Calculated properties

B2 YZn (Pm-3m) | PBEsol | density 5.871 g/cm^3 | mean nearest-neighbour (NN) spacing 3.049 Å | lattice parameter a 3.521 Å | average distance from the Y site to its 8 nearest neighbors 3.049 Å; vs lab value: a = 3.558 Å (β' (ordered beta-brass type), single crystal, 4.2 K, X-ray diffraction)
monoclinic Na2ZrCl6 | r²SCAN+rVV10 | density 2.65 g/cm^3 | energy relative to competing phases -30 meV per atom | cohesive energy per atom 3.98 eV per atom; vs lab value: Na2ZrCl6 (P-3m1): density 2.34 g/cm³
AgPO3 (R3) | PBE | density 1.39 g/cm^3 | energy relative to competing phases 36 meV per atom | cohesive energy per atom 4.57 eV per atom
ZrPtGe (F-43m) | r²SCAN+rVV10 | density 10.24 g/cm^3 | energy relative to competing phases -189 meV per atom | cohesive energy per atom 6.50 eV per atom
Li6CuO2(O2)4 (Cm) | PBE | density 2.78 g/cm^3 | energy relative to competing phases 43 meV per atom | cohesive energy per atom 3.68 eV per atom | DOS(EF) 0.24 per eV per atom
GdNi (Cmcm) | r2SCAN | density 8.81 g/cm^3 | energy relative to competing phases -26 meV per atom | cohesive energy per atom 4.65 eV per atom | DOS(EF) 0.69 per eV per atom; vs lab value: density 8705 kg/m³ (CrB type, polycrystal)
Nd2IrP2 (P63/mmc) | r2SCAN | density 8.09 g/cm^3 | energy relative to competing phases 94 meV per atom | DOS(EF) 0.50 per eV per atom
LiBeN (P21/c) | r²SCAN+rVV10 | density 2.11 g/cm^3 | energy relative to competing phases 43 meV per atom | cohesive energy per atom 4.41 eV per atom